K2NiCl6 (R-3m); HSE06; calculated smallest valence-to-conduction band separation at the same k-point 1.73 eV
Bi2AlS4Cl (C2/m); HSE06+D3; calculated smallest valence-to-conduction band separation at the same k-point 2.43 eV; D_calc 6.04 g/cm3; E_compound − E_competing phases 4 meV/atom